DFT results

Q: What does DFT-PBEsol give for tetragonal Co$_{3}$CuNi$_{4}$ (space group P4/mmm)?
A: The conventional cell volume (8 atoms) is 83.88 Å³ and the volume per atom is 10.48 Å³.

Q: What does PET-OMat-S (machine-learned potential) give for hexagonal TbPtP (space group P$\bar{6}$m2)?
A: The volume of the unit cell is 57.82 Å³ and the number of formula units Z is 1.

Q: What does DFT-PBEsol give for Sn2Se (space group P63/mmc)?
A: The unit cell volume (Z = 2) is 153.4 Å³ and the volume per atom is 25.57 Å³.

Q: What does r²SCAN+rVV10 give for rhombohedral KSnSb (space group R3m)?
A: The unit cell volume (hexagonal axes) is 325.0 Å³ and the number of formula units Z is 3.

Task: estimate the DFT (r2SCAN) result for trigonal InMnGaF$_{6}$ (space group P312).
Answer: volume of the conventional unit cell (9 atoms) 148.5 Å³

Task: estimate the r²SCAN+D3(BJ)-ATM result for monoclinic Mo$_{5}$Al (space group P2/m).
Answer: volume of the conventional unit cell (6 atoms) 91.86 Å³

Q: What does vdW-DF give for Ta2TiCN2 (space group Cm)?
A: The unit cell volume is 283.0 Å³, the number of formula units Z is 4 and the volume per atom is 11.79 Å³.

Task: estimate the MACE-MPA-0 (machine-learned potential) result for rhombohedral LuAlO$_{3}$ (space group R$\bar{3}$c).
Answer: unit-cell volume (hexagonal axes) 299.6 Å³, number of formula units Z 6 and volume per atom 9.988 Å³

Task: estimate the DFT (r2SCAN) result for rocksalt BaO.
Answer: unit cell volume (Z = 4) 174.1 Å³

Q: What does r²SCAN+rVV10 give for alpha-N (space group Pa$\bar{3}$)?
A: The conventional cell volume (8 atoms) is 164.2 Å³.

Task: estimate the PBEsol+D3 result for orthorhombic CdP$_{2}$ (space group Pna2$_{1}$).
Answer: unit-cell volume 265.9 Å³ and number of formula units Z 4

Task: estimate the PET-MAD-S 1.6 (machine-learned potential) result for hexagonal TaWN$_{2}$ (space group P$\bar{6}$m2).
Answer: unit cell volume 41.80 Å³, number of formula units Z 1 and volume per atom 10.45 Å³

Task: estimate the r²SCAN+rVV10 result for HfSnTe4 (space group Cmc21).
Answer: unit cell volume 761.3 Å³, number of atoms in the cell 24 and volume per atom 31.72 Å³

Task: estimate the SevenNet-l3i5 (machine-learned potential) result for tetragonal ZnCuO$_{2}$ (space group P4/mmm).
Answer: unit cell volume 39.29 Å³ and number of atoms in the cell 4

Q: What does PET-MAD-S 1.6 (machine-learned potential) give for tetragonal Cd$_{2}$STe (space group P$\bar{4}$m2)?
A: The cell volume is 120.1 Å³ and the number of formula units Z is 1.

Q: What does DFT (LDA) give for Na2SnH5F (space group I4mm)?
A: The unit cell volume (Z = 2) is 202.9 Å³ and the volume per atom is 11.27 Å³.

Q: What does DFT (r2SCAN) give for orthorhombic BaSrZn$_{2}$O$_{4}$ (space group Amm2)?
A: The cell volume (16 atoms) is 234.3 Å³ and the volume per atom is 14.65 Å³.

Task: estimate the r²SCAN+U+rVV10 result for monoclinic Pb$_{2}$FeO$_{2}$BrCl (space group Cm).
Answer: cell volume V (14 atoms) 289.4 Å³

Task: estimate the MACE-MPA-0 (machine-learned potential) result for tetragonal Sc$_{2}$ZrTiCo$_{4}$ (space group P4/mmm).
Answer: unit-cell volume 119.3 Å³ and number of formula units Z 1

Task: estimate the r²SCAN+rVV10 result for monoclinic Sn$_{2}$TeS (space group P2$_{1}$/m).
Answer: volume of the conventional unit cell (8 atoms) 229.4 Å³

Q: What does r²SCAN+D3(BJ)-ATM give for hexagonal Cd$_{3}$S$_{2}$Se (space group P6$_{3}$mc)?
A: The cell volume V is 314.4 Å³ and the number of atoms in the cell is 12.

Task: estimate the r²SCAN+rVV10 result for monoclinic Sc$_{2}$O$_{3}$ (space group C2/m).
Answer: unit cell volume (Z = 4) 238.6 Å³ and volume per atom 11.93 Å³

Task: estimate the DFT (r2SCAN) result for rhombohedral RbSr$_{2}$IO$_{6}$ (space group R$\bar{3}$).
Answer: unit cell volume (hexagonal axes) 495.6 Å³ and number of atoms in the cell 30

Task: estimate the DFT-PBE result for cubic KTl$_{2}$Bi (space group Fm$\bar{3}$m).
Answer: volume of the unit cell (16 atoms) 546.6 Å³